{"formula": "K3RbSn2As4", "sg": "Cm", "xc": "MACE-MPA-0 (machine-learned potential)", "V/N [A^3/atom]": 35.4}